DFT results

Calculations on As₃Cd₄Cs₂K₂P (Cm, no. 8) with DFT-r2SCAN yield an electron band mass of 0.04 m0.

Calculations on GaCr(BO3)2 (R-3) (temperature: 300, grain: 20) with DFT-r2SCAN (remark: without scattering by spins) yield a lattice thermal conductivity along the most conductive direction at 300 K (BTE, r2SCAN) of 24.20 W/(m K), a mean κ_lat at 300 K with no phonon–isotope scattering (r2SCAN phonon BTE) of 23.75 W/(m K), an a-axis lattice thermal conductivity at 300 K (r2SCAN, phonon BTE) of 24.20 W/(m K), a κph(300 K) parallel to b from the Peierls–Boltzmann equation at the r²SCAN level of 24.20 W/(m K) and a c-axis lattice thermal conductivity at 300 K from the Boltzmann transport equation with r2SCAN of 21.41 W/(m K).

Calculations on Cu(HSeO₃)₂·2H₂O (P2₁/c, no. 14) with r2SCAN+rVV10 yield a high-frequency edge of the phonon DOS of 3587 cm⁻¹, a highest long-wavelength LO phonon frequency ωLO of 3587 cm⁻¹, a centroid of the phonon DOS of 827 cm⁻¹, a Debye temperature from the mean phonon frequency of 1586 K, a maximum phonon gap width Δω_max of 1219 cm⁻¹ and a ZPE of 153.7 meV/atom.

With DFT-HSE06, we obtain for CdMoTa₂ (P4/mmm, no. 123) (remark: doubtful: it includes the strain energy of another functional's geometry) a heat of formation of 0.07 eV/atom.

With r2SCAN+rVV10 shifted to the HSE06 gap, we obtain for Fr₂H₂Se (C2/c, no. 15) a threshold energy for direct absorption of 1 per micrometer of 3.56 eV, a computed absorption onset relative to the band gap of 0.36 eV, a threshold energy for direct absorption of 10 per micrometer of 3.85 eV, an α_dir(589 nm) of 0.00 per μm and an ideal solar cell efficiency for a 0.5 μm thick absorber with direct absorption only of 0.9 %.

Calculations on As₂PtSi₃ (P1, no. 1) with r2SCAN + SOC (remark: The undoped crystal's own electrons and holes change the coefficient by 10 μV/K or more up to 10¹⁸ per cm³ at 600 K and up to 10¹⁹ at 900 K, and the second set's often at heavier doping and lower temperature too. Those values, of which some even have their sign reversed, hang on the gap, and on giving electrons and holes the same relaxation time. r2SCAN usually makes a gap too narrow. HSE06 gives these bands a gap of 0.76 eV) yield a thermoelectric power of the undoped crystal along its least conducting principal axis at 600 K of -263 uV/K and a thermoelectric power of the undoped crystal along its least conducting principal axis at 900 K of -172 uV/K.

Calculations on Sr2Zn2OSe2F2 (I4/mmm) with r2SCAN+D4 yield a computed minimum direct energy gap of 2.786 eV.

Calculations on AlNa₃P₂ (Ibam, no. 72) (300 K) with DFT-r2SCAN yield a κph of 1.5 W/(m K), an isotope-pure lattice thermal conductivity (LTC) of 1.5 W/(m K), a phonon thermal conductivity κph in grains of size 100 nm of 1.3 W/(m K), a thermal diffusivity of the lattice of 0.91 mm²/s, a CV/V of 1.70 MJ/(m³ K) and a mode-heat-capacity-weighted average anharmonic linewidth as a percentage of frequency of 4.9.

With DFT-r2SCAN, we obtain for Ca₆NPb₂ (Fm3̄m, no. 225) a σ_abs/V for a small spherical nanoparticle in water at λ = 400–700 nm of 14 μm²/μm³ and a σ_abs/V for a small spherical nanoparticle in water at λ = 700–1350 nm of 2.6 μm²/μm³.

Calculations on La4C2Br5 (Immm) with r2SCAN+rVV10 yield a visible light transmittance of a 10 nm film of 53 %, a hyperbolic window width of 0.68 eV and a mean imaginary dielectric constant ε₂ due to interband transitions at wavelengths of 800 to 2500 nm of 1.7.

With r2SCAN+rVV10, we obtain for Cl₆HgIrRb (P312, no. 149) an in-plane electron effective mass m*ab of 1.4 m0 and an electron effective mass along the c axis of 1.2 m0.

With DFT-r2SCAN, we obtain for Ca₂Rh₂Tl₃ (C2/m, no. 12) an interband contribution to ε2 at 0.5 eV of 61, an interband contribution to ε2 at 0.75 eV of 40, an interband contribution to ε2 at 1 eV of 39, an interband contribution to ε2 at 1.25 eV of 29, an interband contribution to ε2 at 1.5 eV of 20 and an interband contribution to ε2 at 2 eV of 18.

With DFT-r2SCAN, we obtain for IrRhSe₆ (P1̄, no. 2) an interband contribution to ε2 at 0.5 eV of 3.2, an interband contribution to ε2 at 0.75 eV of 7.2, an interband contribution to ε2 at 1 eV of 11, an interband contribution to ε2 at 1.25 eV of 13, an interband contribution to ε2 at 1.5 eV of 14 and an interband contribution to ε2 at 2 eV of 19.

Calculations on the point defect Mg_Ga in As₂CuGa₃Se₂ (P4̄m2, no. 115) (crystallographic site 2f, (x, y, z) = (0.5, 0.5, 0.25)) with r2SCAN with HSE06 band edges yield a (0/−1) CTL above the VBM of 0.05 eV and a (0/−1) CTL below the CBM of 0.92 eV.

With r2SCAN+D3(BJ), we obtain for Ca2H2BrI (P4mm) a low-frequency dielectric constant of 8.1.

Calculations on BiO₁₄P₅ (Pnma, no. 62) with DFT-r2SCAN yield an E_hull of 0.0 meV/atom, a cohesive energy of 5.12 eV/atom, a mass density of 3.76 g/cc and a ΔHf (incl. SOC) of -2.134 eV/atom.

Calculations on MgFeAs (P4/nmm) with DFT-r2SCAN yield a reflectance at a wavelength of 450 nm of 39 %, a reflectance at a wavelength of 550 nm of 44 %, a reflectance at a wavelength of 633 nm of 45 % and a reflectance at a wavelength of 650 nm of 45 %.

With PBEsol+DMFT, we obtain for cobalt titanate (R3̄, no. 148) a largest lasting magnetic moment of any d shell in the paramagnetic regime of 2.845 Bohr magnetons and a maximum equal-time d-shell moment of 2.875 Bohr magnetons.

With r2SCAN+rVV10, we obtain for Rb₃S₈Tb₃Te (R3̄m, no. 166) a hole effective mass mh* in the (001) plane of 0.83 m0 and an effective mass of holes in the c direction of 9.8 m0.

Calculations on Ca₃HfO₉Si₂ (P2₁/c, no. 14) with DFT-HSE06 yield a high-frequency dielectric constant ε∞ of 2.97, a refraction index of 1.72, a birefringence of 0.019, a sub-gap reflectivity R of 0.070 and an electronic dipole polarizability of 18.4 Å³ per formula unit.

With DFT-r2SCAN, we obtain for Ni2Pd6Te (C2/m) an atomic volume of 14.9 Å³/atom.

With DFT-r2SCAN, we obtain for DyHo₂K₃O₆ (C2/m, no. 12) an electron band mass of 0.67 m0.

With r2SCAN+rVV10, we obtain for the Mössbauer hyperfine parameters of 121Sb in BiSb₃Te₆ (Cm, no. 8) an average Mössbauer isomer shift (IS) referenced to InSb of -6.13 mm/s.

Calculations on B₂CCo₂Y (I4/mmm, no. 139) with DFT-r2SCAN yield a heat of formation of -0.42 eV/atom.

Calculations on SrAg4Zn (P-6m2) (+3% biaxial strain in the (0001) plane, other dimensions held) with HISS yield a N(E) within ~0.2 eV of EF of 0.391 states/eV per atom, an E(ε) − E(0) of 13.73 meV/atom and a mean in-plane normal stress in the tension-positive convention of 2.992 GPa.

With DFT-HSE06, we obtain for O₈RuS₂Tl (R3̄, no. 148) a computed bandgap energy of 2.68 eV.

Calculations on Cd3Zn2Te4Se (Cm) (at 1.5 GPa) with DFT-HSE06 yield a length of lattice vector a of 14.57 Å, a unit-cell edge length b of 4.400 Å, a c-axis lattice parameter of 10.86 Å, a mass density of 5.787 g/cc, an average nearest-neighbour interatomic distance of 2.642 Å and a d_min(Zn–first shell) of 2.467 Å.

Calculations on Cl on O's site in Ti3Sn7O20 (Cmmm) (site 8o at 0.2 0 0.3, in the growth that favours it most) with r2SCAN with HSE06 band edges (remark: further charges may be stable) yield a defect formation enthalpy with the Fermi energy at midgap of 1.67 eV.

Calculations on MoZn₁₂ (Im3̄, no. 204) with DFT-HSE06 yield a N(E) within ~0.4 eV of EF of 0.240 states/eV per atom.

Calculations on RbSe₂Tb (R3̄m, no. 166) with HSE06+D3 (remark: 4f levels left out) yield a computed direct band gap of 3.41 eV.

Calculations on AgCuHgSe₄Si (I4̄, no. 82) with DFT-HSE06 yield a computed bandgap energy of 0.85 eV.

With r2SCAN+rVV10, we obtain for BiTb₅Te₅ (C2/m, no. 12) an atomic volume of 31.8 Å³/atom.